Computed values

At the DFT (r2SCAN) level, Al5Bi2PSb2 (R3m) ((0001) biaxial strain, ε = +1.6%) shows a lattice constant a of 4.389 Å, a c-axis lattice parameter of 52.61 Å, a mass density of 4.696 g/cm³, an average nearest-neighbor distance of 2.618 Å, a shortest Bi–neighbor distance in the first coordination shell of 2.714 Å and a d_max from Bi to its first coordination shell of 2.744 Å.